First-principles data

| Compound | Space group | System | Method | Surface electron affinity (EA) [eV] |
|---|---|---|---|---|
| orthorhombic Nb$_2$PS$_{10}$ | P2$_1$2$_1$2 | (001) slab, terminated by S over 2 S, from the bulk band edges | DFT-HSE06 | 3.40 |